Calculated properties

| Formula | Symmetry | Method | Result |
|---|---|---|---|
| NaP15 | P-1, no. 2 | r²SCAN+rVV10 | exfoliation energy normalised by in-plane area 22.0 meV Å⁻²; energy per atom required to isolate a layer from the bulk 42 meV per atom; IE (monolayer) 5.65 eV; monolayer EA 4.03 eV |
| TiP2O6F2 | P-3, no. 147 | r²SCAN+rVV10 | exfoliation energy normalised by in-plane area 13.9 meV Å⁻²; energy per atom required to isolate a layer from the bulk 28 meV per atom; IE (monolayer) 8.83 eV; monolayer EA 5.08 eV |
| Tl4Nb2O7 | P-3m1 | r²SCAN+rVV10 | exfoliation energy normalised by in-plane area 40.6 meV Å⁻²; energy per atom required to isolate a layer from the bulk 102 meV per atom; exfoliation energy without layer relaxation 58.9 meV Å⁻² |
| CmSI | R-3m | r²SCAN+rVV10 | exfoliation energy normalised by in-plane area 12.3 meV Å⁻²; energy per atom required to isolate a layer from the bulk 37 meV per atom; IE (monolayer) 6.61 eV |